Computed values

* Fe2HfNb (P4/mmm): r2SCAN meta-GGA unit cell volume (4 atoms) 60.12 Å³
* La3Ni2O7 (Cmcm): HSE06 hybrid DFT volume of the conventional unit cell (Z = 4) 603.8 Å³
* sodium lanthanum oxide (NaLaO2) (R-3m): r2SCAN meta-GGA volume of the unit cell (hexagonal axes, Z = 3) 193.3 Å³, volume per atom 16.11 Å³
* GeNiPtSi (Pmn2_1): MACE-MPA-0 (machine-learned potential) volume of the unit cell (8 atoms) 117.0 Å³
* C3Ge12Si (R3m): r2SCAN meta-GGA unit cell volume (hexagonal axes, 48 atoms) 883.7 Å³
* B4HoRe (Pbam): r2SCAN meta-GGA volume of the conventional unit cell (24 atoms) 245.8 Å³
* MgOs2Si (Fm-3m): DFT (PBE) cell volume 218.6 Å³, number of atoms in the cell 16
* Al3Ga5Sr2 (P-4m2): r2SCAN meta-GGA unit cell volume 214.2 Å³, number of formula units Z 1
* HfTi7 (P63/mmc): r2SCAN meta-GGA cell volume V 291.4 Å³, number of formula units Z 2, volume per atom 18.21 Å³
* GaMn3Ti2 (C2/m): r2SCAN meta-GGA cell volume V 176.2 Å³, number of atoms in the cell 12
* CdHgS6Zn4 (P3m1): PET-OMat-S+D3(BJ) (machine-learned potential) cell volume V 256.5 Å³, number of formula units Z 1, volume per atom 21.37 Å³
* Cd4Hg2SeTe5 (P3m1): r2SCAN meta-GGA cell volume V 410.9 Å³, number of atoms in the cell 12
* InI (Cmcm): PBE+SOC cell volume V 313.0 Å³, number of formula units Z 4
* Ba3Sr2ZnO6 (C2): DFT (PBEsol) unit cell volume 429.1 Å³, number of formula units Z 2, volume per atom 17.88 Å³
* Ta7Ti (Pm-3): r2SCAN meta-GGA volume of the conventional unit cell 145.9 Å³, number of formula units Z 1
* hafnium nitride bromide (HfNBr) (Pmmn): PET-OMAD-S+D3(BJ) (machine-learned potential) unit cell volume (6 atoms) 118.5 Å³
* CeRh6Sb (Fm-3m): DFT (PBE) cell volume V (32 atoms) 512.6 Å³
* Bi2Na2S3Se (Imm2): DFT (PBE) unit-cell volume 396.4 Å³, number of formula units Z 2
* As2O6Sr (P-31m): r2SCAN meta-GGA unit cell volume (9 atoms) 112.2 Å³
* CoV2 (Fm-3m): optB88-vdW unit cell volume 170.0 Å³, number of formula units Z 4
* GePdPt (P6_3mc): r2SCAN meta-GGA cell volume V (6 atoms) 95.90 Å³
* MgPo (F-43m): revTPSS conventional cell volume 297.1 Å³, number of formula units Z 4, volume per atom 37.14 Å³
* CGe2Si2Zr (Cm): PET-OMAD-S (machine-learned potential) volume of the unit cell 212.7 Å³, number of atoms in the cell 12
* BeZn3S3Te (R3m): DFT (PBEsol) volume of the unit cell (hexagonal axes, 24 atoms) 480.8 Å³, volume per atom 20.03 Å³